DFT results

rhombohedral Cd2Zn3S2Te3 (R3m, No. 160), at 1.5 GPa by DFT-HSE06 => volumetric change -2.757 %